| formula | symmetry | functional | result |
|---|---|---|---|
| Sc₂Au₇Zn₁₂ | P3̄ | DFT-r2SCAN | E_hull 39 meV atom⁻¹; cohesive energy (E_coh) 2.69 eV per atom; total DOS at the Fermi energy 0.34 per eV per atom; unrenormalized Sommerfeld coefficient γ_0 16.8 mJ/(mol K²); mass per unit volume 10.77 g/cc; DFT+SOC formation energy -0.338 eV per atom |
| CaLaRh | P3m1 | r²SCAN+rVV10 | E_hull 108 meV atom⁻¹; cohesive energy (E_coh) 4.50 eV per atom; total DOS at the Fermi energy 0.31 per eV per atom; unrenormalized Sommerfeld coefficient γ_0 2.19 mJ/(mol K²); mass per unit volume 4.91 g/cc |